{"compound": "InB4N3As2", "space_group": "Cm, monoclinic", "method": "PET-OMAD-S+D3(BJ) (machine-learned potential)", "unit cell volume (Z = 2) [Å³]": 264.2}